- MgHg2Zn3S6 (Cm, No. 8): DFT-PBEsol unit-cell volume 518.8 Å³, number of formula units Z 2
- Ti4RhN2 (I4/mmm): DFT-PBEsol unit-cell volume (Z = 2) 166.7 Å³
- K2CdFCl3 (Immm): SevenNet-l3i5 (machine-learned potential) unit-cell volume (14 atoms) 384.0 Å³, volume per atom 27.43 Å³
- LiNbO3 (C2/m): MACE-MPA-0 (machine-learned potential) unit-cell volume (Z = 4) 253.3 Å³
- SrLa2F8 (P4/mmm, No. 123): r2SCANh unit-cell volume (11 atoms) 193.4 Å³, volume per atom 17.58 Å³
- Cd4SeS2Te (Cm, No. 8): DFT-r2SCAN unit-cell volume (16 atoms) 456.9 Å³, volume per atom 28.55 Å³
- GaAs (P63/mmc): DFT-PBEsol unit-cell volume (Z = 2) 75.90 Å³
- CsNa4Au3F12 (Im-3): DFT-r2SCAN unit-cell volume 595.2 Å³, number of atoms in the cell 40
- Cu2Ga2S3Te (C2, No. 5): DFT-HSE06 unit-cell volume 334.1 Å³, number of formula units Z 2
- CuAgCdSnSSe3 (P1, No. 1): DFT (LDA) unit-cell volume 192.4 Å³, number of formula units Z 1
- Ce3InO (Pm-3m, No. 221): MACE-MPA-0 (machine-learned potential) unit-cell volume 120.7 Å³, number of atoms in the cell 5
- Si2GeP4 (Imma): WC unit-cell volume (28 atoms) 500.9 Å³
- Mg2NiN2 (Fmmm, No. 69): DFT-PBEsol (remark: doubtful: it relaxed to a cell whose proportions differ from the given one's by over 8%) unit-cell volume 223.0 Å³, number of formula units Z 4
- cubic perovskite KPaO3: DFT-r2SCAN unit-cell volume 82.70 Å³, number of atoms in the cell 5
- ScMoN2 (C2/m, No. 12): DFT-r2SCAN unit-cell volume 170.2 Å³, number of formula units Z 4
- alpha-quartz GeO2 (P3221, No. 154): DFT-PBEsol unit-cell volume (Z = 3) 122.6 Å³